First-principles data

## Al₂YZr (Pmmm, orthorhombic)
DFT-r2SCAN results
distance between nearest aluminum atoms: 2.86 angstrom
shortest Zr–Al distance: 2.97 angstrom
distance between nearest yttrium atoms: 3.16 angstrom

## F₅KN (C2/m, monoclinic)
r2SCAN+rVV10 results
unsigned quadrupole coupling constant (QCC) of N: 6.58 MHz
highest-frequency N NQR line: 4.97 MHz

## CdHg₃S₃Te (R3m, rhombohedral)
DFT-HSE06 results
computed minimum direct band gap: 0.519 eV

## AsGa₂InN₂ (Imm2, orthorhombic), (010) facet, 7.3 Å film
vdW-DF3-opt2 results
density of states N(E) averaged over approximately E_F ± 0.2 eV: 0.194 states/eV per atom